1. Fe2P-type Pt$_{2}$Ge: r2SCAN bulk modulus (K) 190 GPa